compound	symmetry	method	result
BaSrTi2O6	No. 225	SCAN	unit cell volume 491.2 Å³; number of atoms in the cell 40
face-centered cubic Rh	-	revPBE	unit cell volume (4 atoms) 57.33 Å³; volume per atom 14.33 Å³
W2Mo2S3Se5	No. 156	GFN1-xTB (tight binding)	unit cell volume 222.7 Å³; number of formula units Z 1
1T-RhTe2	No. 164	LDA	unit cell volume 68.80 Å³; number of formula units Z 1; volume per atom 22.93 Å³
Ga3Al2N5	I-4m2	HSE06	unit cell volume 219.5 Å³; number of atoms in the cell 20
NiPdF6	No. 148	PBE	unit cell volume (hexagonal axes) 299.5 Å³; number of formula units Z 3
La2Fe3ZnSb4	No. 115	PBEsol	unit cell volume 204.1 Å³; number of formula units Z 1
Pb2InI5	No. 140	rev-vdW-DF2	unit cell volume (32 atoms) 1184 Å³